Computed values

Calculations on GdO4V2 (I41/amd, no. 141) with r2SCAN yield a unit cell volume of 320.0 Å³ and a number of formula units Z of 4.

Calculations on B7MnZr3 (Cmcm, no. 63) with r2SCAN yield a cell volume (44 atoms) of 442.6 Å³.

Calculations on alpha-NbPd3 with HSE06 yield a conventional cell volume of 121.0 Å³, a number of formula units Z of 2 and a volume per atom of 15.12 Å³.

Calculations on TiSnSi2O8 (P3) with MACE-MPA-0 (machine-learned potential) yield a conventional cell volume of 233.6 Å³ and a number of atoms in the cell of 12.

With r2SCAN+SOC, we obtain for α-CTa2 a volume of the unit cell of 41.32 Å³ and a number of atoms in the cell of 3.

Calculations on H2KRb (P4/mmm, no. 123) with r2SCAN yield a cell volume V of 99.82 Å³ and a number of formula units Z of 1.

Calculations on Ba2KO5Sb (Immm, no. 71) with r2SCAN yield a cell volume V of 315.8 Å³ and a number of atoms in the cell of 18.

With r2SCAN, we obtain for Au6Sn5 (C2/c, no. 15) a unit cell volume (Z = 4) of 997.5 Å³.

Calculations on BHf3N (Cmcm, no. 63) with r2SCAN yield a cell volume V (Z = 4) of 286.2 Å³ and a volume per atom of 14.31 Å³.

Calculations on Cu5Ni7 (Pmm2, no. 25) with r2SCAN yield a unit-cell volume (12 atoms) of 130.1 Å³.

Calculations on SrNF (P-3m1) with rev-vdW-DF2 yield a unit-cell volume (Z = 2) of 102.4 Å³.

Calculations on antiperovskite Mn3NPt (Pm-3m, no. 221) with r2SCAN yield a cell volume of 63.50 Å³, a number of atoms in the cell of 5 and a volume per atom of 12.70 Å³.

With r2SCAN+rVV10, we obtain for Ag3GeTe4 (Pm-3m, no. 221) a unit-cell volume (Z = 1) of 196.4 Å³.

With EAM (force field), we obtain for Al4Cu (C2/m, no. 12) a cell volume (10 atoms) of 143.8 Å³.

Calculations on H6KNaRbRh (P3m1, no. 156) with rev-vdW-DF2 yield a unit cell volume of 168.8 Å³, a number of formula units Z of 1 and a volume per atom of 16.88 Å³.

Calculations on W3MoS3Se5 (P3m1) with r2SCAN+D3(BJ) yield a unit cell volume of 234.1 Å³ and a number of formula units Z of 1.

Calculations on CrF2O4V4 (P2/m, no. 10) with r2SCAN+U yield a volume of the unit cell (Z = 1) of 125.3 Å³.

Calculations on LiCl3 (C2/m) with r2SCAN+rVV10 yield a volume of the unit cell of 170.5 Å³ and a number of atoms in the cell of 8.

With r2SCAN+rVV10, we obtain for LaSbSi (Cmcm, no. 63) a volume of the conventional unit cell (12 atoms) of 318.2 Å³ and a volume per atom of 26.52 Å³.

Calculations on Co3Ni2Pd2 (C2/m, no. 12) with MACE-MPA-0 (machine-learned potential) yield a cell volume V of 173.3 Å³ and a number of atoms in the cell of 14.

With r2SCAN+rVV10, we obtain for Sc6CoTe2 (P-62m) a cell volume (Z = 1) of 192.6 Å³.

Calculations on CoGeMnTi (F-43m, no. 216) with HSE06 yield a volume of the unit cell of 189.9 Å³, a number of formula units Z of 4 and a volume per atom of 11.87 Å³.

With PET-MAD-S 1.6 (machine-learned potential), we obtain for BrCsI5RbSn (Imm2, no. 44) a volume of the conventional unit cell (Z = 2) of 772.0 Å³.

With LDA, we obtain for NiPdSc2 (Fm-3m, no. 225) a cell volume V (Z = 4) of 252.9 Å³ and a volume per atom of 15.81 Å³.